Calculated properties

- Mo4AuGeC2 [P-6m2]: r²SCAN+SOC cell volume V 108.8 Å³, number of atoms in the cell 8
- WO3 [I-42d]: r2SCAN meta-GGA cell volume V (Z = 8) 538.9 Å³, volume per atom 16.84 Å³